DFT results

PET-OMat-S (machine-learned potential) gives Zn2SSe [#5] a volume of the unit cell of 175.0 Å³ and a number of formula units Z of 2.